[r²SCAN+rVV10] CdBiAs (R3m): net moment = 0.00 μB per atom